Calculated properties

| crystal | symmetry | system | functional | remark | result |
|---|---|---|---|---|---|
| Rb₂AgPS₄ | P1̄ | positive charge carriers (holes) | r²SCAN + SOC | - | S at carrier concentration 1e+18 cm⁻³ and T = 300 K 677 uV/K; S at carrier concentration 1e+19 cm⁻³ and T = 300 K 479 uV/K; S at carrier concentration 1e+20 cm⁻³ and T = 300 K 285 uV/K; S at carrier concentration 1e+21 cm⁻³ and T = 300 K 102 uV/K |
| La₃CuSiSe₇ | P6₃ | positive charge carriers (holes) | HSE06 + SOC | - | S at carrier concentration 1e+18 cm⁻³ and T = 300 K 499 uV/K; S at carrier concentration 1e+19 cm⁻³ and T = 300 K 306 uV/K; S at carrier concentration 1e+20 cm⁻³ and T = 300 K 149 uV/K; S at carrier concentration 1e+21 cm⁻³ and T = 300 K 36 uV/K |
| Ba2ZnBiP | P21/m | holes | r²SCAN + SOC | The undoped crystal's own electrons and holes change the coefficient by 10 μV/K or more up to 10¹⁸ per cm³ at 600 K and up to 10¹⁹ at 900 K, and the second set's often at heavier doping and lower temperature too. Those values hang on the gap, and on giving electrons and holes the same relaxation time. r2SCAN usually makes a gap too narrow. HSE06 gives these bands a gap of 0.64 eV | S at carrier concentration 1e+18 cm⁻³ and T = 300 K 348 uV/K; S at carrier concentration 1e+19 cm⁻³ and T = 300 K 169 uV/K; S at carrier concentration 1e+20 cm⁻³ and T = 300 K 63 uV/K |
| MgHg2Cd2Se5 | I-4m2 | electrons | r²SCAN + SOC | The undoped crystal's own electrons and holes change the coefficient by 10 μV/K or more up to 10¹⁸ per cm³ at 900 K, and the second set's often at heavier doping and lower temperature too. Those values hang on the gap, and on giving electrons and holes the same relaxation time. r2SCAN usually makes a gap too narrow. HSE06 gives these bands a gap of 0.87 eV | S at carrier concentration 1e+18 cm⁻³ and T = 300 K -177 uV/K; S at carrier concentration 1e+19 cm⁻³ and T = 300 K -59 uV/K |
| NH₄NaPO₃F·H₂O | Pc | positive charge carriers (holes) | r²SCAN + SOC | The holes are so heavy that they may hop rather than move in bands, which the calculation assumes | S at carrier concentration 1e+18 cm⁻³ and T = 300 K 786 uV/K; S at carrier concentration 1e+19 cm⁻³ and T = 300 K 588 uV/K; S at carrier concentration 1e+20 cm⁻³ and T = 300 K 389 uV/K; S at carrier concentration 1e+21 cm⁻³ and T = 300 K 190 uV/K |
| K₂PdCl₄ | P4/mmm | positive charge carriers (holes) | HSE06 + SOC | - | S at carrier concentration 1e+18 cm⁻³ and T = 300 K 767 uV/K; S at carrier concentration 1e+19 cm⁻³ and T = 300 K 569 uV/K; S at carrier concentration 1e+20 cm⁻³ and T = 300 K 371 uV/K; S at carrier concentration 1e+21 cm⁻³ and T = 300 K 174 uV/K |
| BaTiV₂O₈ | C2/m | n-type conduction | r²SCAN + SOC | - | S at carrier concentration 1e+18 cm⁻³ and T = 300 K -552 uV/K; S at carrier concentration 1e+19 cm⁻³ and T = 300 K -356 uV/K; S at carrier concentration 1e+20 cm⁻³ and T = 300 K -172 uV/K; S at carrier concentration 1e+21 cm⁻³ and T = 300 K -34 uV/K |
| Zn₂SiO₄ | I4̄2d | positive charge carriers (holes) | r²SCAN + SOC | The holes are so heavy that they may hop rather than move in bands, which the calculation assumes | S at carrier concentration 1e+18 cm⁻³ and T = 300 K 804 uV/K; S at carrier concentration 1e+19 cm⁻³ and T = 300 K 605 uV/K; S at carrier concentration 1e+20 cm⁻³ and T = 300 K 407 uV/K; S at carrier concentration 1e+21 cm⁻³ and T = 300 K 211 uV/K |